Computed values

[PBEsol+DMFT] VZr₂Hf₂Se₁₀ in C2/m, free-standing 2D crystal, number of layers: 1: electronic heat capacity coefficient γ = 52.20 mJ/(mol K²)
[PBEsol+DMFT] MoV₂Se₆ in P6̄m2: electronic heat capacity coefficient γ = 30.096 mJ/(mol K²)
[PBEsol+DMFT] Fe₆Nb₇ in R3̄m, (101̄1)-oriented surface, 4.2 Å thick film: electronic heat capacity coefficient γ = 179.9 mJ/(mol K²)
[PBEsol+DMFT] V₄NbTa in F4̄3m: electronic heat capacity coefficient γ = 37.638 mJ/(mol K²)
[PBEsol+DMFT] Co₆Ti₂B in Fm3̄m, (111)-oriented surface, 12.5 Å thick film: electronic heat capacity coefficient γ = 40.779 mJ/(mol K²)
[PBEsol+DMFT] FeSn, (10-11) film, about 8 Å thick, with Ge for the outermost Sn: electronic heat capacity coefficient γ = 54.82 mJ/(mol K²)
[PBEsol+DMFT] tetragonal RuTa: electronic heat capacity coefficient γ = 4.986 mJ/(mol K²)
[PBEsol+DMFT] Co₆PtMo in P4/mmm: electronic heat capacity coefficient γ = 64.336 mJ/(mol K²)
[PBEsol+DMFT] CuNiCo₂ in I4̄m2, (100)-oriented surface, 5.3 Å thick film: electronic heat capacity coefficient γ = 128.12 mJ/(mol K²)
[PBEsol+DMFT] Al₃Mo₂ in I4/mmm, under biaxial strain of +2.4% in the (001) plane: electronic heat capacity coefficient γ = 6.650 mJ/(mol K²)
[PBEsol+DMFT] W2MoSi2 in P4/mbm: electronic heat capacity coefficient γ = 7.520 mJ/(mol K²)
[PBEsol+DMFT] Al₄NiSi in P4/mmm: electronic heat capacity coefficient γ = 4.722 mJ/(mol K²)
[PBEsol+DMFT] Pt₃Nb₂ in Fmmm: electronic heat capacity coefficient γ = 7.435 mJ/(mol K²)
[PBEsol+DMFT] NbTa₂ZrB₄ in Pmm2: electronic heat capacity coefficient γ = 4.776 mJ/(mol K²)
[PBEsol+DMFT] YRh2B2 in Fddd: electronic heat capacity coefficient γ = 5.085 mJ/(mol K²)
[PBEsol+DMFT] MoTa₂Ge₂Si₄ in C2, external pressure of 12 GPa: electronic heat capacity coefficient γ = 6.390 mJ/(mol K²)